| compound | symmetry | system | lab value | method | remark | result |
|---|---|---|---|---|---|---|
| SiGeO4 | P1 | +0.5% biaxial strain in the (100) plane | - | PBEsol | - | computed electronic band gap 4.26 eV |
| Cmcm VB(010) on Pa-3 SrN2O6(100) | - | - | - | r²SCAN+rVV10 | this method failed a lab check: work of separation | interfacial work of separation 3.93 J/m2 |
| monoclinic Zn$_2$Mg$_2$STe$_2$Se | Pm | - | - | PBEsol | - | compression modulus 49 GPa |
| monoclinic Sr$_6$As$_2$PI$_3$ | C2/m | - | - | r²SCAN+rVV10 shifted to the HSE06 gap | - | computed onset energy in excess of the band gap E$_g$ 0.16 eV; threshold energy for direct absorption of 10 per micrometer 2.78 eV; absorption coefficient at 589 nm from direct transitions 0.00 per μm; theoretical maximum power conversion efficiency of a 0.5 μm thick solar cell from direct absorption 14.7 % |
| trigonal GaMgIO$_6$ | P$\bar{3}$1c | - | - | r²SCAN shifted to the HSE06 gap | - | threshold energy for direct absorption of 1 per micrometer 4.60 eV; computed onset energy in excess of the band gap E$_g$ 0.26 eV; threshold energy for direct absorption of 10 per micrometer 5.42 eV; absorption coefficient at 589 nm from direct transitions 0.00 per μm; theoretical maximum power conversion efficiency of a 0.5 μm thick solar cell from direct absorption 0.0 % |
| KTcBr5 | P-1 | - | - | r²SCAN+rVV10 shifted to the HSE06 gap | - | long-wavelength refractive index 2.31; optical permittivity ε$_{opt}$ 5.32; 589 nm refractive index 2.77; long-wavelength birefringence 0.044; optical birefringence at 589 nm 0.261; threshold energy for direct absorption of 1 per micrometer 2.12 eV |
| Na2In2GeSe6 | Cc | on the r2SCAN+rVV10 structure | band gap 2.47 eV (monoclinic) | PBE0 | - | computed minimum direct energy gap 3.07 eV |
| FeSi-type OsSi | P213 | - | - | r2SCAN | - | r²SCAN fraction of the positive part of CTE(300 K) compensated by modes with γ$_i$ < 0 0.00 %; fully quasi-harmonic mean linear thermal expansivity at T = 300 K computed with r2SCAN 4.4 ppm/K |